First-principles data

Within DFT (r2SCAN), fluorine substituting for nitrogen adjacent to boron substituting for gallium (F_N–B_Ga) in wurtzite GaN (P63mc, No. 186) is found to have a lowest energy found relative to the nearest pair (charge +2, 3.23 Å apart) of 1.19 eV, a lowest energy found relative to the nearest pair (charge +2, 3.73 Å apart) of 1.12 eV, a lowest energy found relative to the nearest pair (charge +2, 3.74 Å apart) of 1.10 eV and a lowest energy found relative to the nearest pair (charge +2, 4.54 Å apart) of 1.07 eV.
Within r2SCAN+U, inverse weberite MnVF5·2H2O is found to have a mean on site force constant (Mn) of 158 N/m, a mean on site force constant (V) of 410 N/m, a mean on site force constant (O) of 592 N/m, a mean on site force constant (H) of 279 N/m and a mean on site force constant (F) of 119 N/m.